AgCu₄F₇ (Imm2) | DFT-r2SCAN | lattice vibrational entropy at 50 K 50 J/(mol K) | lattice vibrational entropy at 100 K 133 J/(mol K) | lattice vibrational entropy at 200 K 271 J/(mol K) | lattice vibrational entropy at 298 K 371 J/(mol K) | lattice vibrational entropy at 600 K 566 J/(mol K) | lattice vibrational entropy at 1000 K 715 J/(mol K)
Sr₂TeF₂ (I4/mmm) | DFT-r2SCAN | Cv (T = 50 K) 40.5 J/(mol K) | Cv (T = 100 K) 79.0 J/(mol K) | Cv (T = 200 K) 108.5 J/(mol K) | Cv (T = 298 K) 117.0 J/(mol K) | Cv (T = 600 K) 122.5 J/(mol K) | Cv (T = 1000 K) 124.0 J/(mol K)
Mg2IrCu (P4/mmm) | DFT-r2SCAN | hull distance 32 meV atom⁻¹ | cohesive energy of the solid 3.87 eV per atom | density of states at the Fermi energy 0.30 per eV per atom | unrenormalized Sommerfeld coefficient γ_0 2.88 mJ/(mol K²) | crystallographic density D_x 8.53 g/cc | spin-orbit-corrected formation energy per atom -0.243 eV per atom
Sc₄Nb₂Si₃C₃ (C2/c) | DFT-r2SCAN | hull distance 72 meV atom⁻¹ | cohesive energy of the solid 6.22 eV per atom | density of states at the Fermi energy 0.39 per eV per atom | unrenormalized Sommerfeld coefficient γ_0 11.0 mJ/(mol K²) | crystallographic density D_x 4.36 g/cc
Ca₄SbAs₂ (I4̄2d) | r²SCAN+rVV10 | hull distance 57 meV atom⁻¹ | cohesive energy of the solid 3.81 eV per atom | density of states at the Fermi energy 0.70 per eV per atom | unrenormalized Sommerfeld coefficient γ_0 11.62 mJ/(mol K²) | crystallographic density D_x 3.84 g/cc | spin-orbit-corrected formation energy per atom -1.273 eV per atom
Zr₃S₄ (Cmmm) | DFT-r2SCAN | hull distance 54 meV atom⁻¹ | cohesive energy of the solid 5.94 eV per atom | density of states at the Fermi energy 0.48 per eV per atom | unrenormalized Sommerfeld coefficient γ_0 7.84 mJ/(mol K²) | crystallographic density D_x 4.84 g/cc
BaZnIn6 (P4/mmm) | DFT-r2SCAN | hull distance 7 meV atom⁻¹ | cohesive energy of the solid 2.56 eV per atom | density of states at the Fermi energy 0.28 per eV per atom | unrenormalized Sommerfeld coefficient γ_0 5.36 mJ/(mol K²) | crystallographic density D_x 6.69 g/cc
amorphous Ni₀.₈₃P₀.₁₁Zr₀.₀₆ alloy | DFT-r2SCAN (remark: a learned potential made the glass; some cells are partly ordered) | vibrational entropy (300 K) 3.60 k_B per atom | E_ZPE 37.6 meV atom⁻¹
BiCrAsO₆ (C2) | r²SCAN+U | lattice vibrational entropy at 50 K 14.4 J/(mol K) | lattice vibrational entropy at 100 K 45.0 J/(mol K) | lattice vibrational entropy at 200 K 108.9 J/(mol K) | lattice vibrational entropy at 298 K 167.4 J/(mol K) | lattice vibrational entropy at 600 K 298.8 J/(mol K) | lattice vibrational entropy at 1000 K 407.7 J/(mol K)
ScIr₃B₄ (P6₃/m) | DFT-r2SCAN | hull distance 0.0 meV atom⁻¹ | cohesive energy of the solid 6.90 eV per atom | density of states at the Fermi energy 0.11 per eV per atom | unrenormalized Sommerfeld coefficient γ_0 2.08 mJ/(mol K²) | crystallographic density D_x 12.84 g/cc | spin-orbit-corrected formation energy per atom -0.617 eV per atom
Er₂FeGa₈ (P4/mmm) | DFT-r2SCAN | hull distance 10 meV atom⁻¹ | density of states at the Fermi energy 0.32 per eV per atom | unrenormalized Sommerfeld coefficient γ_0 8.4 mJ/(mol K²) | crystallographic density D_x 8.13 g/cc | net magnetic moment excluding 4f moments 0.00 μB per formula unit
Sc₅Rh₆Sn (Cmmm) | DFT-r2SCAN | hull distance 11 meV atom⁻¹ | cohesive energy of the solid 5.69 eV per atom | density of states at the Fermi energy 0.42 per eV per atom | unrenormalized Sommerfeld coefficient γ_0 11.8 mJ/(mol K²) | crystallographic density D_x 8.06 g/cc | spin-orbit-corrected formation energy per atom -1.016 eV per atom